Computed values

| Crystal | Space group | Theory | Remark | K0 [GPa] | lab value |
|---|---|---|---|---|---|
| MgTiIrRh | F-43m, No. 216 | BEEF-vdW | - | 172 | - |
| TaZrMo2P4 | Pmm2, No. 25 | PET-OMAD-S (machine-learned potential) | - | 188 | - |
| YbAgSn | P-6m2 | DFT (r2SCAN) | - | 62 | - |
| indium monoantimonide | Pmma, No. 51 | r²SCAN+rVV10 | - | 39 | InSb (F-43m): bulk modulus = 46.6 GPa (293 K) |
| SrSi23 | Pm-3n, No. 223 | DFT (r2SCAN) | - | 83 | - |
| Nb7P4 | C2/m, No. 12 | DFT (r2SCAN) | - | 211 | - |
| NbAu2 | P6/mmm, No. 191 | DFT (r2SCAN) | - | 197 | - |
| Ti2MnZnAl4 | P4/mmm, No. 123 | DFT-PBEsol | - | 115 | - |
| Y3ZnAl2 | P4/mmm, No. 123 | DFT (r2SCAN) | - | 66 | - |
| La3Al2 | Immm, No. 71 | DFT (r2SCAN) | - | 47 | - |
| ZrAl2Mn3 | P4/mmm, No. 123 | DFT-PBEsol | doubtful: it relaxed to a cell whose proportions differ from the given one's by over 8% | 140 | - |
| Al2TeS2 | I41md | r²SCAN+rVV10 | - | 33 | - |
| K2TaNbO6 | Fm-3m | DFT (LDA) | - | 218 | - |
| Sc2Pt3Si2 | Pbam | DFT (r2SCAN) | - | 179 | - |
| V2Ni3Pd2 | C2/m, No. 12 | DFT (r2SCAN) | - | 211 | - |
| MoIr2Al | P4/mmm | DFT-PBEsol | - | 290 | - |